First-principles data

According to DFT-PBEsol, BGa5N6 (P3m1) has a lowest zone-center optical phonon frequency (negative if imaginary) of 72.92 1/cm, an average electronic part of the relative permittivity of 5.826, a polarization-averaged long-wavelength refractive index of 2.414 and an extraordinary minus ordinary refractive index of -0.014. According to SevenNet-l3i5 (machine-learned potential), AlGaNiPd (F-43m) has a lowest zone-center optical phonon frequency (negative if imaginary) of 115.4 1/cm. According to PET-MAD-S 1.6 (machine-learned potential), zinc-blende MgSe (F-43m) (+2.25% biaxial strain in the (111) plane, other dimensions held) has a lowest zone-center optical phonon frequency (negative if imaginary) of 255.9 1/cm. According to PET-OMat-S (machine-learned potential), InAl5N4Sb2 (R3) has a lowest zone-center optical phonon frequency (negative if imaginary) of 60.85 1/cm. According to EAM (force field), Fe7Pd (R-3m) has a lowest zone-center optical phonon frequency (negative if imaginary) of 122.4 1/cm. According to DFT-PBEsol, Zn2STe (P-4m2) has a lowest zone-center optical phonon frequency (negative if imaginary) of 67.21 1/cm. At the DFT-PBEsol level, BiCu2Tl (Pmmn) shows a lowest zone-center optical phonon frequency (negative if imaginary) of 37.28 1/cm. According to DFT (r2SCAN), AgSe2Y (C2/m) ((010) biaxial strain, ε = +0.5%) has a lowest zone-center optical phonon frequency (negative if imaginary) of 45.81 1/cm, an average electronic part of the relative permittivity of 6.913 and a polarization-averaged long-wavelength refractive index of 2.629.